formula  symmetry  system  method  remark  result
triclinic ZrHf7O16  P-1, #2  aluminum substitutional on zirconium  DD-RSH-CAM  -  charge-state transition level (1+/0) referenced to the VBM 1.59 eV; charge-state transition level (1+/0) under the CBM 5.11 eV; charge-state transition level (0/1-) referenced to the VBM 1.83 eV; charge-state transition level (0/1-) under the CBM 4.87 eV
hafnon (HfSiO4)  -  aluminum substitutional on silicon complexed with an aluminum substitutional on silicon  HSE  the host may rearrange around Al_Si–Al_Si(+1)  charge-state transition level (1+/0) referenced to the VBM 0.44 eV; charge-state transition level (1+/0) under the CBM 6.81 eV
m-GaTe  -  missing gallium atom, crystallographic site 4i, (x, y, z) = (0.26, 0, 0.7)  HSE  further charges may be stable  charge-state transition level (1-/2-) referenced to the VBM 1.37 eV; charge-state transition level (1-/2-) under the CBM 0.31 eV; charge-state transition level (2-/3-) referenced to the VBM 1.37 eV; charge-state transition level (2-/3-) under the CBM 0.31 eV
alpha-quartz SiO2  P3221, #154  aluminum substitutional on silicon complexed with a boron substitutional on silicon  r²SCAN  the host may rearrange around Al_Si–B_Si(0)  charge-state transition level (0/1-) referenced to the VBM 0.96 eV
luzonite-type Ga3InAs4  -  missing arsenic atom  r2SCAN+rVV10 with HSE06 band edges  -  charge-state transition level (1+/0) referenced to the VBM 0.54 eV; charge-state transition level (1+/0) under the CBM 0.45 eV; charge-state transition level (0/1-) referenced to the VBM 0.71 eV; charge-state transition level (0/1-) under the CBM 0.28 eV; charge-state transition level (1-/2-) referenced to the VBM 0.96 eV; charge-state transition level (1-/2-) under the CBM 0.04 eV
monoclinic CaTa2O21P6  C2/m, #12  lithium substitutional on calcium  r2SCAN with HSE06 band edges  further charges may be stable  charge-state transition level (0/1-) referenced to the VBM 2.02 eV; charge-state transition level (0/1-) under the CBM 2.79 eV
orthorhombic AlCuSeS  I212121, #24  ytterbium substitutional on copper  r2SCAN with HSE06 band edges  further charges may be stable  charge-state transition level (1+/1-) referenced to the VBM 2.32 eV; charge-state transition level (1+/1-) under the CBM 0.30 eV
monoclinic CdAg2SiSe2S2  C2, #5  hydrogen interstitial  r2SCAN with HSE06 band edges  -  charge-state transition level (1+/1-) referenced to the VBM 1.25 eV; charge-state transition level (1+/1-) under the CBM 0.47 eV
hexagonal MoSeS  P-6m2, #187  fluorine substitutional on sulfur  HSE  -  charge-state transition level (1+/0) referenced to the VBM 0.17 eV; charge-state transition level (1+/0) under the CBM 0.81 eV
BaLaAgSe2S  Cmcm  F on Se's site  HSE  -  charge-state transition level (1+/0) referenced to the VBM 2.26 eV; charge-state transition level (1+/0) under the CBM 0.05 eV
Y2MgSe4  Fd-3m  Al on Mg's site  r2SCAN+rVV10 with HSE06 band edges  -  charge-state transition level (1+/0) referenced to the VBM 2.13 eV; charge-state transition level (1+/0) under the CBM 0.04 eV
tetragonal HfBaN2  P4/nmm, #129  interstitial hafnium  r2SCAN with HSE06 band edges  further charges may be stable  charge-state transition level (1+/0) referenced to the VBM 2.28 eV; charge-state transition level (1+/0) under the CBM 0.01 eV
α-Si3N4  P31c, #159  missing nitrogen atom, Wyckoff site 2a, x = 0, y = 0, z = 0.29  r2SCAN with HSE06 band edges  -  charge-state transition level (2-/3-) referenced to the VBM 5.43 eV; charge-state transition level (2-/3-) under the CBM 0.71 eV
trigonal CdMg2O3  P-3m1, #164  chlorine substitutional on oxygen, 2d position, fractional coordinates 1/3, 2/3, 0.81  HSE  further charges may be stable  charge-state transition level (1+/0) referenced to the VBM 3.62 eV; charge-state transition level (1+/0) under the CBM 0.03 eV
Ca2Al2O5  Fmmm  F on O's site, site 8f at 0.25 0.25 0.25  HSE  -  charge-state transition level (1+/1-) referenced to the VBM 4.93 eV; charge-state transition level (1+/1-) under the CBM 0.23 eV
CsAsSe2  Pbca  interstitial Cs  r2SCAN+rVV10 with HSE06 band edges  further charges may be stable  charge-state transition level (1+/0) referenced to the VBM 1.13 eV; charge-state transition level (1+/0) under the CBM 0.87 eV
2H-MoS2  P63/mmc, #194  neodymium substitutional on molybdenum  r2SCAN+rVV10 with HSE06 band edges  further charges may be stable; The perfect crystal gains by a distortion that a defect or a carrier set off in another calculation, so it is probably unstable at 0 K, and these numbers are for the undistorted form; 4f levels left out  charge-state transition level (0/1-) referenced to the VBM 0.15 eV; charge-state transition level (0/1-) under the CBM 1.29 eV
tetragonal ULi4O5  I4/m, #87  interstitial lithium  HSE  -  charge-state transition level (1+/0) referenced to the VBM 3.32 eV; charge-state transition level (1+/0) under the CBM 0.71 eV
tetragonal TaRhSr2O6  I4/m, #87  missing oxygen atom, Wyckoff position 8h (0.22, 0.29, 0)  r2SCAN with HSE06 band edges  further charges may be stable  charge-state transition level (2+/1+) referenced to the VBM 0.69 eV; charge-state transition level (2+/1+) under the CBM 2.33 eV; charge-state transition level (1+/0) referenced to the VBM 1.38 eV; charge-state transition level (1+/0) under the CBM 1.64 eV
orthorhombic Ag2PSe3  P212121, #19  missing selenium atom, Wyckoff site 4a, x = 0.24, y = 0.2, z = 0.79  DD-RSH-CAM  -  charge-state transition level (0/2-) referenced to the VBM 1.64 eV; charge-state transition level (0/2-) under the CBM 0.53 eV
Ti3Sn7O20  Cmmm  Ti vacancy, site 2a at 0 0 0  r2SCAN with HSE06 band edges  -  charge-state transition level (0/3-) referenced to the VBM 1.64 eV; charge-state transition level (0/3-) under the CBM 2.07 eV
trigonal Ge3Te2Se  P-3m1, #164  missing selenium atom  r2SCAN+rVV10 with HSE06 band edges  further charges may be stable  charge-state transition level (2+/0) referenced to the VBM 0.11 eV; charge-state transition level (2+/0) under the CBM 0.32 eV
MgAu2F8  P21/c  O on F's site, site 4e at 0.07 0.1 0.19  r2SCAN with HSE06 band edges  -  charge-state transition level (1+/0) referenced to the VBM 0.06 eV; charge-state transition level (1+/0) under the CBM 4.12 eV; charge-state transition level (0/1-) referenced to the VBM 3.57 eV; charge-state transition level (0/1-) under the CBM 0.61 eV
orthoenstatite MgSiO3  -  lithium substitutional on magnesium, on the 8c site with fractional coordinates (0.14, 0.12, 0.51)  DD-RSH-CAM  further charges may be stable  charge-state transition level (0/1-) referenced to the VBM 2.96 eV; charge-state transition level (0/1-) under the CBM 6.25 eV
orthorhombic TiY2O5  Pnma, #62  interstitial yttrium  r2SCAN with HSE06 band edges  further charges may be stable  charge-state transition level (3+/2+) referenced to the VBM 3.65 eV; charge-state transition level (3+/2+) under the CBM 1.54 eV; charge-state transition level (2+/1+) referenced to the VBM 4.36 eV
cubic La2SrO4  Fd-3m, #227  missing oxygen atom  DD-RSH-CAM  further charges may be stable  charge-state transition level (2+/1+) referenced to the VBM 3.92 eV; charge-state transition level (2+/1+) under the CBM 2.67 eV; charge-state transition level (1+/0) referenced to the VBM 5.13 eV; charge-state transition level (1+/0) under the CBM 1.46 eV
CsNaTe  P4/nmm  Tm on Na's site  r2SCAN+rVV10 with HSE06 band edges  further charges may be stable; 4f levels left out  charge-state transition level (2+/1+) referenced to the VBM 1.92 eV; charge-state transition level (2+/1+) under the CBM 0.97 eV
Cu2O  Pn-3m  N on O's site next to Na on Cu's site  HSE  -  charge-state transition level (0/1-) referenced to the VBM 1.17 eV; charge-state transition level (0/1-) under the CBM 0.86 eV
Ga2TeSe2  I41md  Ga vacancy  HSE  further charges may be stable  charge-state transition level (1+/1-) referenced to the VBM 0.78 eV; charge-state transition level (1+/1-) under the CBM 1.74 eV; charge-state transition level (1-/2-) referenced to the VBM 2.06 eV; charge-state transition level (1-/2-) under the CBM 0.46 eV; charge-state transition level (2-/3-) referenced to the VBM 2.06 eV; charge-state transition level (2-/3-) under the CBM 0.46 eV
monoclinic HfI4  C2/c, #15  interstitial hafnium  DD-RSH-CAM  -  charge-state transition level (1+/0) referenced to the VBM 2.55 eV; charge-state transition level (1+/0) under the CBM 1.04 eV; charge-state transition level (0/1-) referenced to the VBM 2.95 eV; charge-state transition level (0/1-) under the CBM 0.63 eV; charge-state transition level (1-/2-) referenced to the VBM 3.37 eV; charge-state transition level (1-/2-) under the CBM 0.21 eV
tetragonal Mg2NF  I41/amd, #141  sulfur substitutional on fluorine  r2SCAN with HSE06 band edges  further charges may be stable  charge-state transition level (0/1-) referenced to the VBM 1.41 eV; charge-state transition level (0/1-) under the CBM 2.19 eV
orthorhombic BaGe2O5  Cmce, #64  fluorine substitutional on oxygen, crystallographic site 8e, x/a = 0.25, y/b = 0.25, z/c = 0.25  HSE  -  charge-state transition level (1+/0) referenced to the VBM 3.88 eV; charge-state transition level (1+/0) under the CBM 0.02 eV